DFT results

With r²SCAN, we obtain for Fe₄CoIr (C2/m) a total magnetic moment per formula unit of 14.35 μB.
Calculations on LiLa2FeO6 (R-3) with MVS (remark: not the ground state) yield a magnetic moment of 3.00 μB/formula unit.
With r2SCAN+U, we obtain for NaNiF₅ (C2/c) a total moment μ_tot of 0.00 μB per formula unit.
Calculations on Bi₂Si₂Se₃I₂ (P3̄m1) with r2SCAN+D4 yield a total spin moment per formula unit of 0.00 μB.
Calculations on LiFe₅S₈ (P4̄2m) with r²SCAN yield a net moment m per formula unit of 5.00 μ_B.
With r²SCAN, we obtain for Ta₃Ir₄Al (P4/mmm) a net moment m per formula unit of 0.00 μ_B.
With r2SCANh, we obtain for Y₁₂Bi₃NbO₂₈ (C2/m) a net magnetic moment of 0.00 μB per formula unit.
With r2SCAN+rVV10, we obtain for TlI₇ (P1̄) a magnetic moment of 0.00 μB/formula unit.
Calculations on Rb₂MgSiSe₄ (Fddd) with r2SCAN+rVV10 yield a total spin moment of 0.00 μB per formula unit.
With GGA-PBE, we obtain for Sc2FeAl3 (R-3m) a magnetic moment of 1.40 μB per formula unit.
Calculations on stannite CuZn₂InS₄ with vdW-DF-cx yield a total magnetic moment per formula unit of 0.00 μB.
With r²SCAN, we obtain for Fe₂NiB (I4̄) a net magnetic moment of 5.53 μB per formula unit.
Calculations on BaCdAsH (P3m1) with r²SCAN yield a total spin moment of 0.00 μB per formula unit.
Calculations on RbCdSb (P6₃/mmc) with r²SCAN yield a magnetic moment of 0.00 μB per formula unit.
Calculations on MoFeNi₂ (Pmmm) with revTPSS yield a total magnetic moment per formula unit of 0.00 μB.
Calculations on EuCo₄As₃ (P4/mmm) with MS-PBEl (remark: another spin order may be lower) yield a total magnetic moment of 6.99 μB per formula unit.
Calculations on BiCrO₂F₂ (C2/c) with PBE+U yield a net moment of 0.00 μB/formula unit.
With r²SCAN, we obtain for Hf₁₆Zr₇Ge₈MoO₆₄ (P4̄2m) (remark: the magnetic order is undecided) a net moment per formula unit of 2.00 μB.
Calculations on RbSr₅Cr₈P₈ (Cm) with r2SCAN+rVV10 yield a total magnetic moment of 0.00 μB per formula unit.
Calculations on Mn₂Cr₃FeO₈ (R3̄m) with PBE+U (remark: other calculations of this phase find no net moment) yield a net moment of 4.00 μB/formula unit.
Calculations on Cu2Nb4O11 (Cc) with r²SCAN yield a magnetic moment of 0.00 μB per formula unit.
With GGA-PBE, we obtain for K3BAs2 (C2/c) a magnetic moment per formula unit of 0.00 μB.
With GGA-PBEsol, we obtain for CsNiI₃ (P6₃/mmc) (remark: not the ground state) a magnetic moment per formula unit of 2.0 μB.
Calculations on SmMg₃N₃ (R3m) with r²SCAN (remark: 4f moments left out) yield a total spin moment per formula unit of 0.00 μB.